Simulation summary

[GGA-PBEsol] cubic Na2LiPb (F-43m): minimum optical phonon frequency ω_min at the Γ point (imaginary modes negative) = 104.2 1/cm, isotropically averaged linear thermal expansion coefficient (TEC) at 300 K = 40.46 10⁻⁶/K, Gruneisen gamma at 300 K = 1.477, Cp(300 K) = 102.28 J/(mol K), entropy at 298.15 K = 168.84 J/(mol K)